Simulation summary

compound & symmetry & method & result \\
\hline
CdSnGeAsP & P1, #1 & DFT-r2SCAN & average phonon frequency 160 cm^-1; first-moment Debye temperature 308 K; width of the widest forbidden frequency range between phonon bands 37 cm^-1; vibrational energy at 0 K 29.8 meV atom⁻¹; isochoric specific heat capacity (298 K) 0.286 J/(g K) \\
RuO2 & Pa-3 & DFT-r2SCAN & Ru-projected ⟨ωph⟩ 256 cm^-1; O-projected ⟨ωph⟩ 509 cm^-1 \\
Ta₅Ga₃ & I4/mcm, #140 & DFT-r2SCAN & Ta-projected ⟨ωph⟩ 128 cm^-1; Ga-projected ⟨ωph⟩ 204 cm^-1 \\
Cu₂HgSiSe₂S₂ & Fmm2, #42 & DFT-r2SCAN & Cu-projected ⟨ωph⟩ 112 cm^-1; Hg-projected ⟨ωph⟩ 57 cm^-1; Si-projected ⟨ωph⟩ 359 cm^-1; Se-projected ⟨ωph⟩ 162 cm^-1; S-projected ⟨ωph⟩ 263 cm^-1 \\
Ca2Pt3O8 & R-3m & DFT-r2SCAN & Ca-projected ⟨ωph⟩ 233 cm^-1; Pt-projected ⟨ωph⟩ 200 cm^-1; O-projected ⟨ωph⟩ 488 cm^-1 \\
inverse weberite ZnFeF₅·2H₂O & - & r²SCAN+U & Zn-projected ⟨ωph⟩ 176 cm^-1; Fe-projected ⟨ωph⟩ 283 cm^-1; O-projected ⟨ωph⟩ 399 cm^-1; H-projected ⟨ωph⟩ 1673 cm^-1; F-projected ⟨ωph⟩ 283 cm^-1 \\
BaPtTe & P63/mmc & r²SCAN+rVV10 & Ba-projected ⟨ωph⟩ 86 cm^-1; Pt-projected ⟨ωph⟩ 70 cm^-1; Te-projected ⟨ωph⟩ 118 cm^-1 \\
olivine-type Mn₂SiS₄ & - & DFT-r2SCAN & Mn-projected ⟨ωph⟩ 135 cm^-1; Si-projected ⟨ωph⟩ 385 cm^-1; S-projected ⟨ωph⟩ 250 cm^-1 \\